Computed values

According to rev-vdW-DF2, bismuth indium selenide (Bi4InSe7) [P-3m1] has a crystallographic density D_x of 7.32 g/cc, a decomposition energy (negative if stable) of 22 meV per atom and a density of states at the Fermi level of 0.65 per eV per atom.
According to r2SCAN, Ca2CuIn [I4/mmm] has a crystallographic density D_x of 4.21 g/cc, a decomposition energy (negative if stable) of 136 meV per atom, a crystal binding energy relative to isolated atoms of 2.85 eV atom⁻¹ and a density of states at the Fermi level of 0.55 per eV per atom.
At the r2SCAN level, Zr2N2Se [P-3m1] shows a crystallographic density D_x of 6.255 g/cc, an average nearest-neighbor distance ⟨d_NN⟩ of 2.306 Å, a unit-cell parameter a of 3.651 Å, a length of lattice vector c of 6.657 Å and a mean Zr-site bond distance (CN = 4) of 2.157 Å.
According to r2SCAN, GdTi4C2O4 [Cmcm] has a crystallographic density D_x of 6.17 g/cc, a decomposition energy (negative if stable) of 64 meV per atom, a crystal binding energy relative to isolated atoms of 6.92 eV atom⁻¹ and a density of states at the Fermi level of 0.34 per eV per atom.